First-principles data

| formula | space group | system | functional | remark | result |
|---|---|---|---|---|---|
| ordered Mg0.75Cd0.25Te | P-43m, No. 215 | F incorporated on the Te sublattice | DFT-HSE06 | - | (1+/1-) defect level above the top of the valence band 1.97 eV; (1+/1-) defect level below the bottom of the conduction band 0.79 eV |
| cubic Y2O3 | - | complex formed by Zr incorporated on the Y sublattice and Hf incorporated on the Y sublattice | DFT-HSE06 | at or just beyond a band edge in HSE06 | (1-/2-) defect level above the top of the valence band 5.69 eV; (1-/2-) defect level below the bottom of the conduction band -0.03 eV |
| HfO2 | Pca21 | C on Hf's site | DD-RSH-CAM | - | (3-/4-) defect level above the top of the valence band 5.94 eV; (3-/4-) defect level below the bottom of the conduction band 1.24 eV |
| CaWO4 | I41/a | Nb on W's site | r2SCAN with HSE06 band edges | further charges may be stable | acceptor ionization energy (0/1-) 1.48 eV; (0/1-) defect level below the bottom of the conduction band 4.20 eV |
| SrSeO3 | P21/m, No. 11 | F incorporated on the O sublattice, site 2e at 0.83 0.25 0.89 | r2SCAN with HSE06 band edges | - | (1+/0) defect level above the top of the valence band 2.70 eV; donor ionization energy (1+/0) 2.45 eV; acceptor ionization energy (0/1-) 2.91 eV; (0/1-) defect level below the bottom of the conduction band 2.24 eV |
| rutile (TiO2) | - | Fe incorporated on the Ti sublattice | r2SCAN with HSE06 band edges | further charges may be stable | (4+/1+) defect level above the top of the valence band 0.02 eV; (4+/1+) defect level below the bottom of the conduction band 3.36 eV; (1+/0) defect level above the top of the valence band 0.98 eV; donor ionization energy (1+/0) 2.41 eV; acceptor ionization energy (0/1-) 1.12 eV; (0/1-) defect level below the bottom of the conduction band 2.27 eV |
| C9H6CrO3 | P21/m | Cl on O's site, site 4f at 0.43 0.06 0.28 | DFT-HSE06 | - | (1+/0) defect level above the top of the valence band 1.76 eV; donor ionization energy (1+/0) 2.41 eV; acceptor ionization energy (0/1-) 3.64 eV; (0/1-) defect level below the bottom of the conduction band 0.53 eV |
| BaGa4O7 | Pmn21, No. 31 | N incorporated on the O sublattice, site 4b at 0.23 0.85 0.36 | DFT-HSE06 | - | (1+/0) defect level above the top of the valence band 1.03 eV; donor ionization energy (1+/0) 3.55 eV; acceptor ionization energy (0/1-) 2.06 eV; (0/1-) defect level below the bottom of the conduction band 2.52 eV |
| double perovskite Ba2CaTeO6 | - | Ca antisite on the Te site | DFT-HSE06 | - | (1-/2-) defect level above the top of the valence band 1.72 eV; (1-/2-) defect level below the bottom of the conduction band 3.50 eV; (2-/4-) defect level above the top of the valence band 2.50 eV; (2-/4-) defect level below the bottom of the conduction band 2.72 eV |
| IrSbP | P21/c, No. 14 | C incorporated on the P sublattice | r2SCAN with HSE06 band edges | further charges may be stable | acceptor ionization energy (0/1-) 0.01 eV; (0/1-) defect level below the bottom of the conduction band 1.45 eV |
| orthorhombic Sc2W3O12 | - | Sc antisite on the W site, site 8d at 0.14 0.4 0.38 | DFT-HSE06 | - | acceptor ionization energy (0/1-) 3.15 eV; (0/1-) defect level below the bottom of the conduction band 2.60 eV; (1-/3-) defect level above the top of the valence band 3.35 eV; (1-/3-) defect level below the bottom of the conduction band 2.39 eV |
| ScAl7N8 | Cm | Cr on Sc's site | r2SCAN with HSE06 band edges | - | (3+/2+) defect level above the top of the valence band 0.46 eV; (3+/2+) defect level below the bottom of the conduction band 4.89 eV; (2+/1+) defect level above the top of the valence band 0.92 eV; (2+/1+) defect level below the bottom of the conduction band 4.42 eV; (1+/0) defect level above the top of the valence band 3.19 eV; donor ionization energy (1+/0) 2.16 eV |
| Ag2MgSiS4 | I-4 | Ni on Mg's site | DD-RSH-CAM | - | acceptor ionization energy (0/1-) 3.48 eV; (0/1-) defect level below the bottom of the conduction band 0.15 eV |
| Cu2Ga2SeS3 | C2, No. 5 | vacant S site, site 4c at 0.25 0.24 0.25 | r2SCAN with HSE06 band edges | further charges may be stable | acceptor ionization energy (0/1-) 1.46 eV; (0/1-) defect level below the bottom of the conduction band 0.47 eV; (1-/2-) defect level above the top of the valence band 1.78 eV; (1-/2-) defect level below the bottom of the conduction band 0.15 eV |
| Na3SmBr6 | R-3, No. 148 | H interstitial | r2SCAN+rVV10 with HSE06 band edges | 4f levels left out | (1+/1-) defect level above the top of the valence band 3.22 eV; (1+/1-) defect level below the bottom of the conduction band 2.36 eV |
| KNdS2 | R-3m, No. 166 | Ba incorporated on the K sublattice | DFT-HSE06 | 4f levels left out | (1+/0) defect level above the top of the valence band 3.07 eV; donor ionization energy (1+/0) 0.06 eV |
| BaCuScTe2Se | Cmcm, No. 63 | La incorporated on the Ba sublattice | r2SCAN+rVV10 with HSE06 band edges | further charges may be stable | (1+/0) defect level above the top of the valence band 1.00 eV; donor ionization energy (1+/0) 0.02 eV |
| α-quartz SiO2 | - | complex formed by a K interstitial and Al incorporated on the Si sublattice | DFT-r2SCAN | - | (1+/0) defect level above the top of the valence band 0.02 eV |
| monoclinic ZrO2 | P21/c | Mg on Zr's site next to Nb on Zr's site | PBE0 | the host may rearrange around Mg_Zr–Nb_Zr(+1) | (1+/1-) defect level above the top of the valence band 1.53 eV |
| LaBi3Se6 | P21/m, No. 11 | Sn incorporated on the Bi sublattice, site 2e at 0.6 0.25 0.15 | DD-RSH-CAM | - | (1+/0) defect level above the top of the valence band 0.61 eV; donor ionization energy (1+/0) 0.97 eV; acceptor ionization energy (0/1-) 0.65 eV; (0/1-) defect level below the bottom of the conduction band 0.94 eV |
| ordered Mg0.125Zn0.875Se | F-43m, No. 216 | Se antisite on the Zn site, site 4b at 0.5 0.5 0.5 | DFT-HSE06 | - | (1-/2-) defect level above the top of the valence band 2.08 eV; (1-/2-) defect level below the bottom of the conduction band 0.41 eV |
| ordered Hf0.5Zr0.5O2 | Pc, No. 7 | complex formed by Si incorporated on the Hf sublattice and Ga incorporated on the Hf sublattice, an ordered alloy | DFT-r2SCAN | - | acceptor ionization energy (0/1-) 0.47 eV |
| 1T-HfSe2 | - | F incorporated on the Se sublattice | DFT-HSE06 | further charges may be stable | (1+/0) defect level above the top of the valence band 1.16 eV; donor ionization energy (1+/0) 0.01 eV |
| Al4B6O15 | R3 | F on O's site, site 9b at 0.17 0.8 0.9 | r2SCAN with HSE06 band edges | - | (1+/1-) defect level above the top of the valence band 4.89 eV; (1+/1-) defect level below the bottom of the conduction band 2.87 eV |
| amorphous Hf2Si2O5N2 | - | Ta on Hf's site, mean over sites | DFT-HSE06 | this method failed its lab check in oxides; a learned potential made the glass | (1+/0) defect level above the top of the valence band 3.39 eV; donor ionization energy (1+/0) 1.00 eV; acceptor ionization energy (0/1-) 3.64 eV; (0/1-) defect level below the bottom of the conduction band 0.74 eV; (1+/1-) defect level above the top of the valence band 3.52 eV; (1+/1-) defect level below the bottom of the conduction band 0.87 eV |
| C | Fd-3m, No. 227 | C self-interstitial | r2SCAN with HSE06 band edges | - | (1+/0) defect level above the top of the valence band 1.90 eV; donor ionization energy (1+/0) 3.40 eV; acceptor ionization energy (0/1-) 3.46 eV; (0/1-) defect level below the bottom of the conduction band 1.85 eV; (1-/2-) defect level below the bottom of the conduction band 0.06 eV |
| alpha-Si3N4 | P31c | interstitial Ta | r2SCAN with HSE06 band edges | further charges may be stable | (1+/1-) defect level above the top of the valence band 4.70 eV; (1+/1-) defect level below the bottom of the conduction band 1.43 eV; (1-/3-) defect level above the top of the valence band 5.53 eV; (1-/3-) defect level below the bottom of the conduction band 0.60 eV |
| ZnAlAsSe | R3m, No. 160 | Se antisite on the As site | r2SCAN with HSE06 band edges | - | (1+/0) defect level above the top of the valence band 2.40 eV; donor ionization energy (1+/0) 0.02 eV |
| Ag2In2TeSe3 | C2, No. 5 | N incorporated on the Se sublattice, site 2b at 0 0.76 0.5 | r2SCAN+rVV10 with HSE06 band edges | - | acceptor ionization energy (0/1-) 0.05 eV; (0/1-) defect level below the bottom of the conduction band 0.88 eV |
| Cd3Se2S | Cc, No. 9 | F incorporated on the Se sublattice, site 4a at 0.38 0.25 0.63 | r2SCAN+rVV10 with HSE06 band edges | - | (1+/0) defect level above the top of the valence band 1.67 eV; donor ionization energy (1+/0) 0.02 eV |
| Ba2Ga6O11 | Pnnm, No. 58 | vacant O site, site 8h at 0.18 0.55 0.16 | DFT-HSE06 | further charges may be stable | (2+/0) defect level above the top of the valence band 2.86 eV; (2+/0) defect level below the bottom of the conduction band 1.68 eV |
| Y3ScO6 | Cmc21, No. 36 | H interstitial | DD-RSH-CAM | - | (1+/1-) defect level above the top of the valence band 4.35 eV; (1+/1-) defect level below the bottom of the conduction band 2.43 eV |